Compound & Space group & System & Functional & Remark & Transition level above valence band (+1/0) [eV] & Transition level below conduction band (+1/0) [eV] & Transition level above valence band (0/-3) [eV] & Transition level below conduction band (0/-3) [eV] & Transition level above valence band (-3/-4) [eV] & Transition level below conduction band (-3/-4) [eV] \\
\hline
monoclinic HfO$_{2}$ & P2$_{1}$/c & $\mathrm{V_{Hf}}$ defect & r2SCAN with HSE06 band edges & further charges may be stable & 0.58 & 5.11 & 1.76 & 3.93 & 2.09 & 3.60 \\